Calculations on lanthanum ditelluride (space group P4/nmm) with r²SCAN+rVV10 yield a states at Fermi level with spin-orbit coupling of 0.19 per eV per atom.
Calculations on SnAu2Pd3 (space group Cmmm) with r2SCAN meta-GGA yield a states at Fermi level with spin-orbit coupling of 0.33 per eV per atom.
Calculations on Pt9Pd2Rh (space group P4/mmm) with r2SCAN meta-GGA yield a states at Fermi level with spin-orbit coupling of 1.62 per eV per atom.
With r2SCAN meta-GGA, we obtain for Al2Au3Ag3 (space group P-62m) a states at Fermi level with spin-orbit coupling of 0.24 per eV per atom.